DFT results

## Heusler Ni2MnSn in Fm-3m
B3LYP results
volume of the unit cell: 230.4 Å³
number of formula units Z: 4

## molybdenum rhodium silicide (MoRhSi) in Pnma
DFT-r2SCAN results
volume of the conventional unit cell: 167.3 Å³
number of formula units Z: 4
volume per atom: 13.94 Å³

## lead silicide (Pb3Si) in Pmma
DFT-r2SCAN results
volume of the unit cell (Z = 2): 286.0 Å³

## Zr3Si3N8 in R-3m
DFT-PBEsol results
conventional cell volume (hexagonal axes): 455.2 Å³
number of atoms in the cell: 42

## Mg6STe5 in Cm
DFT-PBE results
unit cell volume: 774.6 Å³
number of atoms in the cell: 24

## La2Lu2SiGeO in Cmmm
SevenNet-l3i5 (machine-learned potential) results
volume of the unit cell: 649.9 Å³
number of formula units Z: 4

## Ta-In compound Ta3In in P4/mmm
DFT-PBEsol results
cell volume (Z = 1): 73.44 Å³

## Cs-Au-Bi compound CsAu2Bi2 in C2/m
r²SCAN+rVV10 results
cell volume V (Z = 2): 301.7 Å³